DFT results

| Formula | Symmetry | System | Functional | Result |
|---|---|---|---|---|
| rhombohedral strontium titanium niobium oxide (Sr4Ti3Nb2O15) | R-3m, #166 | (01-12) facet | r²SCAN | surface ionization energy 5.77 eV |
| cubic cobalt palladium selenide (Co5PdSe8) | F-43m, #216 | - | HSE06 | theoretical gap of one spin 1.13 eV |
| tetragonal Mg-Cd-Sc-Zr compound MgCdSc8Zr2 | I4/mmm, #139 | (110) plane strained biaxially by +0.8% | r²SCAN | lowest optical phonon at the zone centre (negative if imaginary) 70.71 cm⁻¹ |
| Ta2AlC | P63/mmc | (20-21) surface | LDA | surface energy 2.70 J/m2 |